First-principles data

Task: estimate the r²SCAN result for orthorhombic PtRu₅V₆ in Cmmm, orthorhombic.
Answer: unit cell volume (Z = 2) 328.8 Å³

Q: What does PBEsol give for monoclinic ordered NiGe₀.₁₂₅Si₀.₈₇₅ in Pm, monoclinic?
A: The unit cell volume is 191.7 Å³ and the number of atoms in the cell is 16.

Task: estimate the PBEsol result for orthorhombic CuLiGe in Cmcm, orthorhombic.
Answer: unit cell volume 334.8 Å³ and number of formula units Z 8

Task: estimate the r²SCAN result for TaVGe in I4/mmm.
Answer: conventional cell volume (Z = 4) 182.3 Å³ and volume per atom 15.19 Å³

Q: What does r²SCAN give for orthorhombic CuMoTi₆ in Cmmm, orthorhombic?
A: The volume of the unit cell (16 atoms) is 257.8 Å³.

Task: estimate the r²SCAN result for hexagonal Y₄P₂Te₃ in P6̄m2, hexagonal.
Answer: unit-cell volume (Z = 1) 278.5 Å³

Task: estimate the MS-B86bl result for tetragonal cupric oxide in P4₂/mmc, tetragonal.
Answer: volume of the conventional unit cell 44.38 Å³ and number of formula units Z 2

Task: estimate the r²SCAN+U result for monoclinic Mn₂NaO₄ in Pm, monoclinic.
Answer: unit-cell volume (14 atoms) 139.4 Å³ and volume per atom 9.960 Å³

Task: estimate the PET-MAD-S 1.6 (machine-learned potential) result for HfRh2Ga in I4/mmm.
Answer: unit cell volume 123.6 Å³ and number of formula units Z 2

Q: What does PBE+D3(BJ) give for monoclinic PtTiS₂Se₂ in P2/m, monoclinic?
A: The unit cell volume is 115.6 Å³ and the number of formula units Z is 1.

Task: estimate the r²SCAN result for Mg4Zn3In in P4/mmm.
Answer: unit cell volume (Z = 1) 150.2 Å³

Q: What does SevenNet-0+D3(BJ) (machine-learned potential) give for monoclinic diphosphorus triselenide in P2₁/c, monoclinic?
A: The volume of the unit cell (20 atoms) is 483.2 Å³ and the volume per atom is 24.16 Å³.

Task: estimate the r²SCAN result for monoclinic barium aluminate in C2, monoclinic (remark: doubtful).
Answer: unit cell volume (28 atoms) 417.1 Å³ and volume per atom 14.90 Å³

Q: What does r²SCAN give for orthorhombic LaTeO in Cmce, orthorhombic?
A: The volume of the unit cell (Z = 8) is 569.8 Å³ and the volume per atom is 23.74 Å³.

Task: estimate the r²SCAN result for Fe3NiAs4 in Pm.
Answer: cell volume (Z = 1) 112.3 Å³

Task: estimate the HSE06 result for monoclinic ordered BaFeRhSb₀.₅As₁.₅ in C2, monoclinic.
Answer: cell volume V (20 atoms) 424.6 Å³

Q: What does r²SCAN give for tetragonal SnMnAg₂S₄ in I4̄, tetragonal?
A: The unit cell volume (Z = 2) is 377.6 Å³.

Task: estimate the AM05 result for monoclinic Cu₃Pt₂ in C2/m, monoclinic.
Answer: unit cell volume 128.7 Å³ and number of formula units Z 2

Q: What does AM05 give for anatase hafnium oxide?
A: The volume of the unit cell is 167.7 Å³ and the number of formula units Z is 4.

Q: What does PET-OMat-S (machine-learned potential) give for rhombohedral Pt₃IrSc₂ in R3̄m, rhombohedral?
A: The unit cell volume (hexagonal axes, 18 atoms) is 314.1 Å³ and the volume per atom is 17.45 Å³.

Task: estimate the PBE+U result for rhombohedral cobalt(III) oxide in R3̄c, rhombohedral.
Answer: volume of the unit cell (hexagonal axes, Z = 6) 262.2 Å³

Q: What does r²SCAN give for monoclinic Hg₂PbS₃ in Cc, monoclinic?
A: The volume of the unit cell (24 atoms) is 662.6 Å³ and the volume per atom is 27.61 Å³.

Task: estimate the r²SCAN result for tetragonal Cu₆Sr₂P₅ in I4/mmm, tetragonal.
Answer: cell volume 410.8 Å³ and number of atoms in the cell 26

Task: estimate the PBEsol result for trigonal Bi₂CaO₆ in P3̄1m, trigonal.
Answer: unit cell volume 132.3 Å³ and number of atoms in the cell 9